Calculated properties

- Ba2Ga3Al (Fmmm): r2SCAN electrons per atom (filled shells, Ba 5p) 6.0, band centre from the Fermi level (filled shells, Ba 5p) -13.70 eV, electrons per atom (filled shells, Ga 4s) 1.2, band centre from the Fermi level (filled shells, Ga 4s) -6.21 eV, electrons per atom (filled shells, Ga 4p) 2.6, band centre from the Fermi level (filled shells, Ga 4p) -1.93 eV
- Sr2ZnRuO6 (I4/m, No. 87): r2SCAN magnetisation 0.19 T, spin polarisation at Fermi level 100 %
- Co7Au (Fm-3m, No. 225): PBEsol+SOC density of states within about 0.2 eV of the Fermi level 1.319 states/eV per atom, largest spin moment on one atom 1.686 μB, largest orbital moment on one atom, in size 0.078 μB
- Ca4Mg2BiAsSb2 (Pm, No. 6): HSE12s calculated smallest direct gap 1.013 eV
- Ni3Pt2Cu2 (C2/m): r2SCAN elastic constant (C46) 0.7 GPa
- AgIrS2 (P2_1/m, No. 11): r2SCAN + SOC (remark: The undoped crystal's own electrons and holes change the coefficient by 10 μV/K or more up to 10¹⁸ per cm³ at 900 K, and the second set's often at heavier doping and lower temperature too. Those values hang on the gap, and on giving electrons and holes the same relaxation time. r2SCAN usually makes a gap too narrow. HSE06 gives these bands a gap of 1.82 eV) undoped conductivity over relaxation time (600 K) 0.00065 ×10¹⁸ per Ω m s, undoped conductivity over relaxation time (900 K) 0.036 ×10¹⁸ per Ω m s
- Sr5Ge2Sb2 (Cmce, No. 64): r2SCAN+rVV10 electrons per atom (filled shells, Ge 4s) 1.6, band centre from the valence band top (filled shells, Ge 4s) -7.82 eV, electrons per atom (filled shells, Ge 4p) 3.6, band centre from the valence band top (filled shells, Ge 4p) -1.64 eV, electrons per atom (filled shells, Sb 5s) 1.8, band centre from the valence band top (filled shells, Sb 5s) -8.21 eV
- ZnInGaO4 (R3m, No. 160), substitutional Mn impurity at the Zn site: DD-RSH-CAM zero phonon line (hole capture at charge 0) 2.54 eV, relaxation energy (hole capture at charge 0) 1.53 eV, mean phonon energy (hole capture at charge 0) 54 meV, lower bound on the Huang Rhys factor (hole capture at charge 0) 28.5, classical barrier to nonradiative capture (hole capture at charge 0) 0.17 eV, emission peak if radiative (hole capture at charge 0) 1.01 eV